Computed values

[PBE] NbAs2 in C2/m, monoclinic: conventional cell volume (Z = 4) = 220.6 Å³, volume per atom = 18.38 Å³
[r²SCAN] Al5NiMg in Cmcm, orthorhombic: conventional cell volume = 907.8 Å³, number of formula units Z = 8
[r2SCAN+rVV10] AgNaRbCl3 in P2_1/m, monoclinic: conventional cell volume = 317.3 Å³, number of atoms in the cell = 12
[r2SCAN+D4] SeOCl2 in P-1: conventional cell volume = 202.9 Å³, number of formula units Z = 2
[MACE-MPA-0 (machine-learned potential)] Al3InGa4O12 in P-3m1: conventional cell volume = 211.1 Å³, number of formula units Z = 1
[r2SCAN+rVV10] ZrYN2 in R-3m, rhombohedral: conventional cell volume (hexagonal axes) = 156.8 Å³, number of formula units Z = 3, volume per atom = 13.07 Å³
[PET-OMAD-S (machine-learned potential)] Be in P6_3/mmc, hexagonal: conventional cell volume (2 atoms) = 15.64 Å³, volume per atom = 7.820 Å³
[r2SCAN+U] TaGaF6 in R-3, rhombohedral: conventional cell volume (hexagonal axes) = 425.0 Å³, number of formula units Z = 3
[PBEsol] Ca2SrS3 in P-3m1, trigonal: conventional cell volume (Z = 1) = 142.2 Å³
[r2SCAN+SOC] PtSrGe3 in Fmm2, orthorhombic: conventional cell volume (20 atoms) = 411.2 Å³
[r2SCAN+rVV10] BaSiO3 in Cmc21: conventional cell volume = 315.6 Å³, number of formula units Z = 4, volume per atom = 15.78 Å³
[PBEsol] GeSi4C in P3m1, trigonal: conventional cell volume (6 atoms) = 102.2 Å³, volume per atom = 17.04 Å³
[PBE] HfTiGe2Si2 in C2, monoclinic: conventional cell volume (12 atoms) = 194.0 Å³
[r²SCAN] Al9Co2 in P2_1/c, monoclinic: conventional cell volume = 323.2 Å³, number of formula units Z = 2
[r²SCAN] Ag5Al2F12 in C2/m: conventional cell volume = 526.7 Å³, number of atoms in the cell = 38
[r²SCAN] U3Pb2O11 in Cm, monoclinic: conventional cell volume = 518.1 Å³, number of formula units Z = 2
[PBEsol] CdAg2SiSe4 in I-42m, tetragonal: conventional cell volume (16 atoms) = 399.3 Å³
[PBE] Al2BaGe2 in I4/mmm, tetragonal: conventional cell volume (Z = 2) = 238.0 Å³, volume per atom = 23.80 Å³
[PET-OMAD-S (machine-learned potential)] V2NbTaO10 in Pm, monoclinic: conventional cell volume = 180.9 Å³, number of formula units Z = 1
[r2SCAN+U] Tc2Ti2Ba3O11 in C2/m, monoclinic: conventional cell volume = 460.1 Å³, number of atoms in the cell = 36
[r²SCAN] InBeLa3S7 in P6_3, hexagonal: conventional cell volume = 559.9 Å³, number of atoms in the cell = 24, volume per atom = 23.33 Å³
[HSEsol] Pd4TiMg3 in P4/mmm, tetragonal: conventional cell volume = 124.5 Å³, number of atoms in the cell = 8
[r²SCAN] RbCaSb in P4/nmm: conventional cell volume (Z = 2) = 246.8 Å³, volume per atom = 41.14 Å³
[PET-OMat-S (machine-learned potential)] Ni3S2 in R32: conventional cell volume (hexagonal axes) = 200.3 Å³, number of formula units Z = 3
[PBEsol] Ca2ZrSnS6 in P21/c: conventional cell volume = 432.9 Å³, number of atoms in the cell = 20, volume per atom = 21.65 Å³
[r²SCAN] AuLaGe in P6_3mc, hexagonal: conventional cell volume = 143.5 Å³, number of formula units Z = 2
[LDA] L12 AuCu3 in Pm-3m: conventional cell volume (Z = 1) = 49.24 Å³
[SCAN] YOCl in P4/nmm: conventional cell volume = 100.5 Å³, number of formula units Z = 2, volume per atom = 16.75 Å³
[PBE] diamond cubic Sn: conventional cell volume = 295.4 Å³, number of atoms in the cell = 8
[revTPSS] cubic Mg2Si: conventional cell volume (12 atoms) = 254.8 Å³
[PBEsol] Zn2SeTe in P-4m2, tetragonal: conventional cell volume (4 atoms) = 100.5 Å³
[PBE] BeFe3V3B2 in P-62m, hexagonal: conventional cell volume (Z = 1) = 87.66 Å³